We ran r2SCAN with HSE06 band edges on Cl on O's site in Mg6GeO8 (Fm-3m) (site 24e at 0.23 0 0) (remark: further charges may be stable) and found that its emission width at 300 K (hole capture at charge -1) is 0.78 eV.